First-principles data

At the r2SCAN+D3(BJ) level, C34H28N4 (C2/m) (at a pressure of 3 GPa) shows a distance from N to its farthest first-shell neighbor of 1.153 Å and a volumetric strain of -14.58 %.